Calculated properties

| Formula | Symmetry | System | Method | Result |
|---|---|---|---|---|
| RhPt6Ag | P4/mmm | - | r2SCAN meta-GGA | unsigned on-site spin magnetic moment (Rh, w/ SOC) 0.94 μ_B; unsigned on-site spin magnetic moment (Pt, w/ SOC) 0.22 μ_B; total spin magnetic moment with spin-orbit coupling 2.15 μB per formula unit |
| Zr6Pd5Au | C2/m | - | r2SCAN meta-GGA | small-sphere absorption in water over the 400–700 nm range 23 μm²/μm³; small-sphere absorption in water over the 700–1350 nm range 4.7 μm²/μm³ |
| (110)-oriented Sc4TiN4 surface | I4/m | Ti-terminated, with ScN beneath | r2SCAN meta-GGA | work function φ 2.81 eV |
| LaCuMgS3 | P21/m | for T = 300 K | r2SCAN meta-GGA | 3rd-order/2nd-order force ratio in percent for thermal displacements with classical statistics 20; percentage of the inverse lifetime of heat-carrying phonons due to four-phonon collisions 9; coherence contribution to lattice thermal conductivity in percent 10 |